DFT results

* SnS(100) with a ThSe(100) overlayer: r2SCAN+rVV10 (remark: this method failed a lab check: work of separation) work of separation 0.584 J/m²
* Cu4Zn3Ga2 (space group R-3m): DFT-r2SCAN reflectance (450 nm) 59 %, reflectance (550 nm) 57 %, reflectance (633 nm) 66 %, reflectance (650 nm) 66 %
* Na2CS3 (space group C2/c, No. 15): DFT-r2SCAN hole mass (along b) 0.90 m_e, hole mass (along [101]) 1.3 m_e
* PdBa2Ge, (11-20) thin film, slab thickness of about 9 Å, indexed in the ordered cell, Pd atoms nearest the surface replaced with Au: GAM work function 2.8 eV